At the r²SCAN+rVV10 level, Tl3Mo2Br9 (P1) shows a total magnetic moment per formula unit of 0.00 μB.
At the TM level, FeNiAs (P-62m) (remark: another spin order may be lower) shows a net magnetic moment of 1.88 μB per formula unit.
At the HSE12s level, Sr2YFe3O9 (P-3m1) (remark: another spin order may be lower) shows a net magnetic moment per f.u. of 13.00 μB.
According to r²SCAN+U, Ag2FeGaO4 (P-3m1) has a net magnetic moment of 0.00 μB per formula unit.
At the DFT-r2SCAN level, EuHg (R-3m) (remark: another spin order may be lower) shows a magnetic moment per formula unit of 7.50 μB.
At the DFT-r2SCAN level, Ga3C (C2) shows a magnetic moment per formula unit of 0.00 μB.
At the DFT-PBEsol level, VFeF6 (R-3) shows a net moment of 3.00 μB/formula unit.
At the r²SCAN+rVV10 level, VSn4S4Se6 (P3m1) (remark: another spin order may be lower) shows a magnetic moment of 1.00 μB per formula unit.